DFT results

- Pt₃TiO₈ (space group Pmc2₁, no. 26), temperature: 300, grain: 50, mass of: Ti, mass: 195.0: Boltzmann equation in PET-MAD, on a structure that the potential relaxed and DFT didn't, with Ti's mass set to 195 mean phonon thermal conductivity at room temperature from ML-potential Boltzmann transport with mass substitution on one element 23.85 W m⁻¹ K⁻¹, κ_L along the highest-κ_L direction with one element's mass modified (BTE, MLIP, 300 K) 34.85 W m⁻¹ K⁻¹, Boltzmann-transport lattice thermal conductivity κ_l along the poorest-conducting direction at room temperature from a machine-learned force field after mass substitution on one element 13.38 W m⁻¹ K⁻¹, ratio of maximum to minimum directional lattice thermal conductivity at room temperature from the Boltzmann transport equation with a machine learning potential and a modified atomic mass for one element 2.60, average κ_L at room temperature without isotope scattering (MLIP, BTE, one element's mass altered) 24.40 W m⁻¹ K⁻¹, average fractional linewidth Γ/ω at room temperature from the ML-potential phonon BTE with a fictitious mass for one atomic species 0.61 %